Computed values

| crystal | symmetry | system | functional | result |
|---|---|---|---|---|
| strontium calcium oxide (Sr2CaO3) | P-3m1 | mobile electrons | r2SCAN+SOC | Seebeck coefficient at 900 K (doping 1e+18 per cm³) -663 μV/K; Seebeck coefficient at 900 K (doping 1e+19 per cm³) -465 μV/K; Seebeck coefficient at 900 K (doping 1e+20 per cm³) -271 μV/K; Seebeck coefficient at 900 K (doping 1e+21 per cm³) -104 μV/K |
| Co7Pt3 | C2/m | - | r2SCAN | shear modulus 94.6 GPa; Young's modulus 247 GPa; Poisson ratio 0.31; density 13.3 g/cm³; hydrostatic bulk modulus 212 GPa; universal anisotropy index 1.4 |
| InP/ZnSe interface on a (110) ZnSe0.75Te0.25 substrate | - | - | HSE06+SOC | hole barrier from the first layer into the second 0.546 eV; computed first layer's gap 1.43 eV; computed second layer's gap 2.11 eV |
| thallium bismuth manganese oxide (TlBiMn2O6) | R3 | - | r2SCAN+U | formation energy -1.53 eV/atom |
| intermetallic CaIrPt | Imma | - | r2SCAN | electrons per atom (filled shells, Ir 5d) 8.2; band centre from the Fermi level (filled shells, Ir 5d) -2.65 eV; electrons per atom (filled shells, Pt 5d) 9.1; band centre from the Fermi level (filled shells, Pt 5d) -3.61 eV |
| barium gallate | P6322 | - | r2SCAN | quadrupole coupling size (Ga) 10.0 MHz; highest NQR line (Ga) 5.00 MHz |
| AgCu6VMo5O24 | P1 | - | r2SCAN shifted to the HSE06 gap | computed onset above band gap 0.03 eV; onset of direct absorption at 10 per μm 2.45 eV; direct absorption at 589 nm 0.00 per μm; efficiency of an ideal solar cell 0.5 μm thick by direct absorption 12.4 % |
| lithium thallium zinc bromide (Li3Tl3ZnBr8) | R-3m | - | HSE06 | computed band gap 2.62 eV |